Simulation summary

- Y2Mn2N3Cl3 (space group P-6m2): LDA (remark: another spin order may be lower) net moment per formula unit 7.05 μB
- Fe2CoCu (space group Pmmm): PBEsol (remark: another spin order may be lower) net moment per formula unit 6.27 μB
- Be2SeS (space group I-42d): r2SCAN net moment per formula unit 0.00 μB
- TiTaOs2 (space group Fm-3m): r2SCAN net moment per formula unit 0.00 μB
- LiBaBiIrO6 (space group Cm): HSE06 (remark: the magnetic order is undecided) net moment per formula unit 0.00 μB
- Ag2CdIn2S5 (space group I-42d): r2SCAN net moment per formula unit 0.00 μB
- Tl2PdSe2 (space group Pbam): r2SCAN+rVV10 net moment per formula unit 0.00 μB
- WO3 (tungsten trioxide) (space group P6mm): r2SCAN+D4 net moment per formula unit 0.00 μB